Ga3Al2P2Bi3 (No. 160) was studied in PET-MAD-S 1.6 (machine-learned potential), where its cell volume (hexagonal axes, Z = 3) equals 814.6 Å³. Within r2SCAN+U+rVV10, Tc4MnCu2CaO12 (No. 71) is found to have a unit cell volume (Z = 2) of 425.6 Å³. Within r²SCAN, K2MgH4 (I4/mmm) is found to have a unit cell volume of 216.6 Å³ and a number of atoms in the cell of 14. ZrTaN2 (Pmma) was studied in HSEsol+SOC, where its cell volume V (8 atoms) equals 87.30 Å³. Within r2SCAN+rVV10, Al2Ba3O6 (No. 139) is found to have a conventional cell volume of 321.9 Å³ and a number of atoms in the cell of 22. Within r²SCAN, Ga2LaSr (No. 11) is found to have a cell volume V (8 atoms) of 237.2 Å³. YLaCd (No. 63) was studied in r²SCAN, where its unit cell volume equals 362.7 Å³ and its number of atoms in the cell equals 12. Ag3ICl2Br6 (No. 12) was studied in HSE06, where its unit cell volume (Z = 2) equals 772.2 Å³. Within PBEsol, Co4Rh (No. 166) is found to have a volume of the conventional unit cell (hexagonal axes) of 168.9 Å³ and a number of atoms in the cell of 15. Within MACE-MPA-0 (machine-learned potential), MoC (No. 216) is found to have a unit cell volume of 101.6 Å³, a number of formula units Z of 4 and a volume per atom of 12.70 Å³. NiPd2Zn3 (P4/mmm) was studied in r²SCAN, where its cell volume V equals 78.90 Å³ and its number of formula units Z equals 1. Within PBEsol, AlZn2Y (No. 63) is found to have a unit-cell volume (Z = 4) of 289.4 Å³. Fe4NiP (Cmcm) was studied in r²SCAN, where its unit cell volume (Z = 4) equals 280.6 Å³ and its volume per atom equals 11.69 Å³. ordered TaW0.2Mo0.8 (No. 123) was studied in EAM (force field), where its unit cell volume (10 atoms) equals 167.3 Å³ and its volume per atom equals 16.73 Å³. C16 NiZr2 was studied in PBEsol, where its cell volume equals 211.8 Å³, its number of atoms in the cell equals 12 and its volume per atom equals 17.65 Å³. UCe2K3Se6 (No. 12) was studied in r2SCAN+rVV10, where its cell volume equals 742.6 Å³ and its number of atoms in the cell equals 24.